We ran r2SCAN on SrLa2 [P-3m1] and found that its energy above hull is 68 meV/atom, its cohesive energy is 3.15 eV/atom, its states at Fermi level is 0.87 per eV per atom, its unenhanced Sommerfeld coefficient is 6.18 mJ/(mol K²) and its density is 4.56 g/cm³.
When CeRhGe [Pnma] is calculated with r2SCAN, the energy above hull is 25 meV/atom, the cohesive energy is 5.38 eV/atom, the states at Fermi level is 0.45 per eV per atom, the unenhanced Sommerfeld coefficient is 3.18 mJ/(mol K²) and the density is 8.96 g/cm³.